Calculated properties

TiP2 (I4/mcm) by r2SCAN meta-GGA => width of the hyperbolic region 0.02 eV, avg. Im ε_inter for λ from 800 to 2500 nm 13
3R-tantalum carbosulfide (R-3m) by r2SCAN+rVV10 => width of the hyperbolic region 1.15 eV, avg. Im ε_inter for λ from 800 to 2500 nm 15
CaLa2Ga3 (P4/mmm) by r2SCAN meta-GGA => width of the hyperbolic region 0.00 eV, avg. Im ε_inter for λ from 800 to 2500 nm 33
Zr2Co3Cu (P63/mmc) by r2SCAN meta-GGA => width of the hyperbolic region 0.00 eV, avg. Im ε_inter for λ from 800 to 2500 nm 49
Mg4Pd2Cu (R-3m) by r2SCAN meta-GGA => width of the hyperbolic region 0.00 eV, avg. Im ε_inter for λ from 800 to 2500 nm 44
YZn11Si (C2/m) by r2SCAN meta-GGA => width of the hyperbolic region 0.00 eV, avg. Im ε_inter for λ from 800 to 2500 nm 53
Pd3AuAl2 (P21/m) by r2SCAN meta-GGA => width of the hyperbolic region 0.00 eV, avg. Im ε_inter for λ from 800 to 2500 nm 46
Ta2NbMo2 (C2/m) by r2SCAN meta-GGA => width of the hyperbolic region 0.00 eV, avg. Im ε_inter for λ from 800 to 2500 nm 49
Nb5GaP2 (I4/mcm) by r2SCAN meta-GGA => width of the hyperbolic region 0.00 eV, avg. Im ε_inter for λ from 800 to 2500 nm 40
YMgInSn (Pmmm) by r2SCAN meta-GGA => width of the hyperbolic region 0.00 eV, avg. Im ε_inter for λ from 800 to 2500 nm 28
Sc3InCN (P-3m1) by r2SCAN meta-GGA => width of the hyperbolic region 0.00 eV, avg. Im ε_inter for λ from 800 to 2500 nm 20
Sc2Zn3Al3 (Amm2) by r2SCAN meta-GGA => width of the hyperbolic region 0.00 eV, avg. Im ε_inter for λ from 800 to 2500 nm 40
ScMgAg3 (Cmcm) by r2SCAN meta-GGA => width of the hyperbolic region 0.00 eV, avg. Im ε_inter for λ from 800 to 2500 nm 36
Mg2Ag3 (I4/mmm) by r2SCAN meta-GGA => width of the hyperbolic region 0.00 eV, avg. Im ε_inter for λ from 800 to 2500 nm 22
YNi4As (Cmmm) by r2SCAN meta-GGA => width of the hyperbolic region 0.00 eV, avg. Im ε_inter for λ from 800 to 2500 nm 44
Y2Zn5Sn (Cmcm) by r2SCAN meta-GGA => width of the hyperbolic region 0.00 eV, avg. Im ε_inter for λ from 800 to 2500 nm 38
PdBi2 (I4/mmm) by r2SCAN+rVV10 => width of the hyperbolic region 0.00 eV, avg. Im ε_inter for λ from 800 to 2500 nm 21
La2Y (R-3m) by r2SCAN meta-GGA => width of the hyperbolic region 0.00 eV, avg. Im ε_inter for λ from 800 to 2500 nm 50
YAgIn2 (I4/mmm) by r2SCAN meta-GGA => width of the hyperbolic region 0.00 eV, avg. Im ε_inter for λ from 800 to 2500 nm 47
Ga5Sn4 (I4/mmm) by r2SCAN meta-GGA => width of the hyperbolic region 0.00 eV, avg. Im ε_inter for λ from 800 to 2500 nm 52
Y3Au4Ga2 (C2/m) by r2SCAN meta-GGA => width of the hyperbolic region 0.00 eV, avg. Im ε_inter for λ from 800 to 2500 nm 36
Ba5Au2Zn5 (C2/m) by r2SCAN meta-GGA => width of the hyperbolic region 0.00 eV, avg. Im ε_inter for λ from 800 to 2500 nm 35